| Crystal | Space group | Theory | Result |
|---|---|---|---|
| ZnSiN2 | R3m | revPBE | conventional cell volume (hexagonal axes) 130.9 Å³; number of atoms in the cell 12 |
| HgSe2Sn | Cm | PBE+D3(BJ) | conventional cell volume 210.4 Å³; number of atoms in the cell 8 |